DFT-r2SCAN gives CuPtO2 [#53] a nearest neighbours (Cu–O) of 1.96 Å and a nearest neighbours (Pt–O) of 2.02 Å.
DFT-r2SCAN predicts that La3Ag2Zn3 [Cmcm] has a nearest neighbours (Zn–Zn) of 2.58 Å, a nearest neighbours (Ag–Zn) of 2.71 Å, a nearest neighbours (La–Zn) of 3.10 Å and a nearest neighbours (La–Ag) of 3.18 Å.
DFT-r2SCAN gives UPu5P6 [#12] a nearest neighbours (U–P) of 2.82 Å and a nearest neighbours (Pu–P) of 2.86 Å.
DFT-r2SCAN predicts that Ca2Ni4ZnGe3 [#115] has a nearest neighbours (Ni–Ge) of 2.35 Å, a nearest neighbours (Ni–Zn) of 2.40 Å and a nearest neighbours (Ca–Ni) of 3.13 Å.
r2SCAN+rVV10 gives Cs3UNp2Se6 [C2/m] a nearest neighbours (Np–Se) of 2.96 Å, a nearest neighbours (U–Se) of 2.97 Å and a nearest neighbours (Cs–Se) of 3.59 Å.
DFT-r2SCAN predicts that AgCrS2 [#166] has a nearest neighbours (Ag–S) of 2.36 Å and a nearest neighbours (Cr–S) of 2.40 Å.
r2SCAN+rVV10 gives K2LiTl3I6 [#12] a nearest neighbours (Li–I) of 3.07 Å, a nearest neighbours (K–I) of 3.44 Å and a nearest neighbours (Tl–I) of 3.44 Å.
DFT-r2SCAN gives NaHgF3 [P213] a nearest neighbours (Na–F) of 2.25 Å and a nearest neighbours (Hg–F) of 2.31 Å.
DFT-r2SCAN gives LaFeRhGe2 [#119] a nearest neighbours (Fe–Ge) of 2.47 Å, a nearest neighbours (Rh–Ge) of 2.47 Å and a nearest neighbours (La–Ge) of 3.25 Å.
DFT-r2SCAN gives NbRh3Sn2 [Imma] a nearest neighbours (Rh–Sn) of 2.68 Å and a nearest neighbours (Nb–Nb) of 2.72 Å.
DFT-r2SCAN gives Ca3H5Cl [#63] a nearest neighbours (Ca–H) of 2.19 Å, a nearest neighbours (H–H) of 2.45 Å and a nearest neighbours (Ca–Cl) of 2.91 Å.
r2SCAN+rVV10 predicts that C5H4ClGeNOS [#14] has a nearest neighbours (H–C) of 1.08 Å, a nearest neighbours (N–C) of 1.35 Å, a nearest neighbours (N–O) of 1.35 Å, a nearest neighbours (C–S) of 1.72 Å, a nearest neighbours (Ge–O) of 1.94 Å and a nearest neighbours (Ge–Cl) of 2.37 Å.
r2SCAN+rVV10 predicts that BaSrTiSe4 [P21/m] has a nearest neighbours (Ti–Se) of 2.36 Å, a nearest neighbours (Sr–Se) of 3.15 Å and a nearest neighbours (Ba–Se) of 3.26 Å.
DFT-r2SCAN gives KC3O5N4H [#2] a nearest neighbours (C–H) of 1.08 Å, a nearest neighbours (O–N) of 1.24 Å, a nearest neighbours (C–N) of 1.29 Å, a nearest neighbours (C–O) of 1.33 Å and a nearest neighbours (K–O) of 2.73 Å.
DFT-r2SCAN gives CuScSnS3 [#11] a nearest neighbours (Cu–S) of 2.29 Å, a nearest neighbours (Sc–S) of 2.61 Å and a nearest neighbours (Sn–S) of 2.69 Å.
DFT-r2SCAN predicts that La4CeN5 [I4] has a nearest neighbours (Ce–N) of 2.44 Å and a nearest neighbours (La–N) of 2.60 Å.